Computed values

Compound & Space group & System & Theory & Remark & Result \\
\hline
alpha-quartz silica & - & substitutional gallium impurity at the silicon site adjacent to a substitutional tin impurity at the silicon site (Ga$_\text{Si}$–Sn$_\text{Si}$) & DFT-HSE06 & the host may rearrange around Ga_Si–Sn_Si(+1) & E$_{bind}$ (E$_{F}$ at the VBM, positive = bound) 0.17 eV \\
monoclinic HfO2 & P21/c & Lu on Hf's site next to Mg on Hf's site & DFT-HSE06 & the host may rearrange around Lu_Hf–Mg_Hf(+2); the host may rearrange around Mg_Hf(+2) & E$_{bind}$ (Fermi level at the host's own trapped hole's level, positive = bound) 0.51 eV \\
wurtzite gallium nitride & No. 186 & substitutional arsenic impurity at the nitrogen site adjacent to a substitutional boron impurity at the gallium site (As$_\text{N}$–B$_\text{Ga}$) & DFT-HSE06 & - & E$_{bind}$ (E$_{F}$ at midgap, positive = bound) 0.96 eV; E$_{bind}$ (E$_{F}$ at the CBM, positive = bound) 0.96 eV; E$_{bind}$ (neutral pair from neutral constituents, positive = bound) 0.96 eV \\